Calculated properties

amorphous (ZnO)<sub>0.404</sub>(GeO<sub>2</sub>)<sub>0.319</sub>(WO<sub>3</sub>)<sub>0.213</sub>(Ga<sub>2</sub>O<sub>3</sub>)<sub>0.064</sub> by r2SCAN+rVV10 (remark: a learned potential made the glass) => vibrational entropy at 300 K 2.55 k_B per atom, energy of zero-point motion 71.3 meV per atom
BiInSr4 (Pmmn, no. 59) by r²SCAN => energy above the ground-state hull 54 meV per atom, atomisation energy per atom 2.63 eV per atom, Fermi-level density of states 0.11 per eV per atom, Sommerfeld parameter γ from the bare DOS at EF 1.50 mJ/(mol K²), mass per unit volume 4.96 g/cm³, formation energy with SOC -0.641 eV per atom
Co4PtAl5 (P4/mmm), (110) surface, 5.9 Å film by PBEsol+DMFT => electronic specific heat coefficient Cel/T 40.30 mJ/(mol K²)
cubic SrSi2 by PET-OMAD-S (machine-learned potential) => average linear thermal expansion coefficient at 300 K 9.168 10⁻⁶/K, Grüneisen constant γ at 300 K 0.978, CP(T = 300 K) 67.95 J/(mol K), S at 298.15 K 89.76 J/(mol K)
Al4Zn2Ag5 (C2/m, no. 12) by r²SCAN => energy above the ground-state hull 36 meV per atom, atomisation energy per atom 2.89 eV per atom, Fermi-level density of states 0.27 per eV per atom, Sommerfeld parameter γ from the bare DOS at EF 6.9 mJ/(mol K²), mass per unit volume 7.10 g/cm³
MnAlSi2 (Cmcm) by PET-MAD, harmonic, on a structure that the potential relaxed and DFT didn't => ω_upper/ω_lower of the lowest phonon gap (MLIP, 1 if none) 1, zero-point vibrational energy (ZPVE) from a machine-learning interatomic potential 55.2 meV per atom, vibrational entropy at 298 K by a learned potential 78.0 J/(mol K)
CuRhY (Cmcm, no. 63) by r²SCAN => energy above the ground-state hull 47 meV per atom, atomisation energy per atom 5.03 eV per atom, Fermi-level density of states 0.44 per eV per atom, Sommerfeld parameter γ from the bare DOS at EF 3.12 mJ/(mol K²), mass per unit volume 7.94 g/cm³
TiTa2V3N6 (P3m1), on the lattice of TiTa2Nb3N6 by PBEsol+DMFT => electronic specific heat coefficient Cel/T 13.10 mJ/(mol K²)
Ti4O5 (I4/m, no. 87) by PBEsol+DMFT => electronic specific heat coefficient Cel/T 12.249 mJ/(mol K²)
MgTi3C2N2 (R-3m), double counting: fixed, bands: pbesol, kelvin: 600 by PBEsol+DMFT at 600 K with a fixed double counting => share of the density of states projected onto magnetic ions at the poorer gap edge in dynamical mean-field theory (0 if there is no gap or a wide band sets it) 0.00 %, electronic heat capacity coefficient by DMFT 2.4 mJ/(mol K²)
BiCrBO5 (C2/c) by r2SCAN+U => energy above the ground-state hull 101 meV per atom, Fermi-level density of states 0.17 per eV per atom, Sommerfeld parameter γ from the bare DOS at EF 3.12 mJ/(mol K²), mass per unit volume 7.07 g/cm³, formation energy with SOC -1.927 eV per atom
Ni3Sr2Ge5 (Ibam, no. 72) by r²SCAN => energy above the ground-state hull 17 meV per atom, atomisation energy per atom 4.17 eV per atom, Fermi-level density of states 0.36 per eV per atom, Sommerfeld parameter γ from the bare DOS at EF 8.4 mJ/(mol K²), mass per unit volume 6.65 g/cm³